Crystal & Space group & Case & Theory & Binding energy (positive if they attract) (F_O(+1) + N_O(0) → F_O–N_O(+1)) [eV] & Binding energy (positive if they attract) (F_O(+1) + N_O(-1) → F_O–N_O(0)) [eV] \\
\hline
Si2N2O & Cmc21 & F on O's site next to N on O's site & HSE06 & 0.02 & 0.69 \\